Calculated properties

Formula  Symmetry  Functional  Plasma frequency [eV]  r.m.s. Fermi speed [×10⁵ m/s]  Resistivity–mean free path product (ρλ) [×10⁻¹⁶ Ω m²]  ħω_p,min [eV]  Maximum plasma frequency [eV]  ρλ product along the best axis [×10⁻¹⁶ Ω m²]
tetragonal Pd4Sr2GeAs3  P-4m2, tetragonal  r²SCAN  4.36  5.10  14.2  3.62  4.68  12.3
monoclinic GaCaGe  C2/m, monoclinic  r²SCAN  3.30  6.32  31.1  2.80  4.12  22.6
Nb12ZnAl3  Pmmm  r²SCAN  3.49  2.53  11.2  3.45  3.57  11.0
tetragonal RhHf2Ge2  P4/mbm, tetragonal  r²SCAN  2.18  2.85  32.8  1.40  3.22  15.3